Calculated properties

Mg2CoIn3 (space group P63/mmc) | r2SCAN | unit cell volume (12 atoms): 249.8 Å³